compound	symmetry	case	functional	remark	result	measured
Nb<sub>2</sub>V<sub>3</sub>Mn	R-3m, No. 166	-	DFT (r2SCAN)	-	calculated density 7.45 g cm⁻³	-
rhombohedral Sb	R-3m, No. 166	-	PBE0	-	modulus of elasticity in shear (isotropic) 26.8 GPa; E<sub>iso</sub> 64.8 GPa; isotropic Poisson's ratio 0.207; elastic constant C<sub>11</sub> 103 GPa; elastic constant C<sub>12</sub> 30.1 GPa; elastic constant C<sub>13</sub> 21.3 GPa	shear modulus = 19.719 GPa (wire), Young's modulus = 79 GPa, Poisson's ratio = 0.33 (293 K), C11 = 101.3 GPa (single crystal, 295 K), C12 = 32.2 GPa (α-As type), C13 = 27 GPa (trigonal, single crystal, 298 K)
In4N3As	P3m1	-3.6% uniaxial strain along [0001]	HISS	-	V/N 17.4 Å³ per atom	-
Pt3Ni3GeSi2	I-4m2	-	MACE-MPA-0 (machine-learned potential)	-	heat of formation -0.46 eV per atom	-
Tl<sub>3</sub>In<sub>3</sub>SnBr<sub>8</sub>	R-3m, No. 166	Sn-119 Mossbauer data	r²SCAN+rVV10	-	Sn Mössbauer isomer shift with respect to CaSnO<sub>3</sub> or SnO<sub>2</sub> 4.27 mm/s; quadrupolar splitting for Sn 0.00 mm/s; principal EFG component V<sub>zz</sub> at the Sn site 0.038 ×10²¹ V/m²; EFG asymmetry parameter η at the Sn site 0.00	-
Nd2CdHg	P4/mmm	1 + 1 superlattice	DFT (PBEsol)	-	highest spin moment of any atom 3.251 μ_B; density of states within about 0.4 eV of the Fermi energy 3.391 states/eV per atom; spin polarization near E<sub>F</sub> 81.43 %	-
Sc<sub>3</sub>Zr<sub>3</sub>MnBi<sub>2</sub>	P-62m, No. 189	-	DFT (r2SCAN)	-	N(E<sub>F</sub>) 0.94 per eV per atom	-
Rb3La2PaSe6	C2/m	-	r²SCAN+rVV10	-	heat of formation -1.89 eV per atom	-
GeTaF7	P21/m	-	r²SCAN+rVV10	-	principal EFG component V<sub>zz</sub> at the Ge site -12.5 ×10²¹ V/m²; EFG asymmetry parameter η at the Ge site 0.62; unsigned quadrupole coupling constant (QCC) of Ge 59.1 MHz; position of the highest-frequency peak in the germanium NQR spectrum 9.54 MHz; principal EFG component V<sub>zz</sub> at the Ta site 33.3 ×10²¹ V/m²; EFG asymmetry parameter η at the Ta site 0.64	-
I4<sub>1</sub>/amd TiO<sub>2</sub>(101)/C2/c SnNb<sub>2</sub>O<sub>6</sub>(100) interface	-	-	r²SCAN+rVV10	-	work per unit area to separate the interface into two free surfaces 0.364 J/m2; shortest interatomic distance across the interface 2.53 Å; interface dipole barrier 0.0881 eV	-
orthorhombic SiP<sub>2</sub>	Pnma, No. 62	two-dimensional (2D) nanosheet, 3 layers	r²SCAN+rVV10	-	cleavage energy E<sub>cl</sub> 0.34 J/m2	-
rutile TaO<sub>2</sub>	-	-	DFT (r2SCAN)	-	lowest q = 0 optical phonon frequency ν<sub>opt</sub> (minus sign if imaginary) 92.52 1/cm	-
In<sub>5</sub>As<sub>2</sub>Sb<sub>3</sub>(010)	Cm, No. 8	9.0 Å film	DFT-LDA	doubtful: it includes the strain energy of another functional's geometry	surface energy 0.53 J/m2	-
Co<sub>21</sub>Sn<sub>2</sub>B<sub>6</sub>	Fm-3m, No. 225	-	DFT (r2SCAN)	-	N(E<sub>F</sub>) 0.93 per eV per atom	-
Ce2Rh6H	Fm-3m	-	DFT (r2SCAN)	-	bare Drude plasma energy 5.48 eV; lowest plasmon excitation energy 10.36 eV; plasmonic quality factor −ε<sub>1</sub>/ε<sub>2</sub> at 633 nm 0.49; percentage of solar radiation absorbed by an opaque slab 40 %; visible light transmittance of a 10 nm film 33 %; mean imaginary part of the interband dielectric function from 800 to 2500 nm 36	-
LaAgPF	P4/nmm	-	DFT (r2SCAN)	-	pressure coefficient of the band gap dE_g/dP -28.0 meV/GPa; calculated band gap volume deformation potential 2.75 eV; calculated change in the smallest direct energy gap per unit volumetric strain 2.48 eV; modulus of hydrostatic compression 98.4 GPa	-